DFT results

Q: What does r²SCAN give for Hf2 Ru3 Si4 (C2/c)?
A: The DOS at EF with SOC is 0.34 per eV per atom and the cohesive energy per atom with spin-orbit coupling (SOC) is 6.31 eV atom⁻¹.

Task: estimate the r²SCAN result for Ga1 Hf1 Ni2 (P6_3/mmc).
Answer: DOS at EF with SOC 0.57 per eV per atom

Q: What does r²SCAN give for Ni1 Ta5 (C2/m)?
A: The DOS at EF with SOC is 0.80 per eV per atom and the cohesive energy per atom with spin-orbit coupling (SOC) is 7.05 eV atom⁻¹.

Task: estimate the r²SCAN result for WMo3 (R-3m).
Answer: DOS at EF with SOC 0.50 per eV per atom

Task: estimate the r²SCAN result for Pt1 Tc3 (P6_3/mmc).
Answer: DOS at EF with SOC 0.35 per eV per atom

Q: What does r²SCAN give for Y2PtAg (Fm-3m)?
A: The DOS at EF with SOC is 0.64 per eV per atom.

Task: estimate the r²SCAN result for SrPtSnSi2 (I4mm).
Answer: DOS at EF with SOC 0.31 per eV per atom

Task: estimate the r²SCAN result for Hf2 Ir3 Sc1 (P4/mmm).
Answer: DOS at EF with SOC 0.54 per eV per atom and cohesive energy per atom with spin-orbit coupling (SOC) 6.89 eV atom⁻¹

Task: estimate the r²SCAN result for ThNpS3 (Pnma).
Answer: DOS at EF with SOC 0.10 per eV per atom

Task: estimate the r²SCAN result for Ga2 Hf1 Mn1 (Pnma).
Answer: DOS at EF with SOC 0.50 per eV per atom

Q: What does r²SCAN give for Zr6GaSn (Pm-3)?
A: The DOS at EF with SOC is 0.87 per eV per atom.

Task: estimate the r²SCAN result for Ag1 Au6 Zn2 (P-62m).
Answer: DOS at EF with SOC 0.26 per eV per atom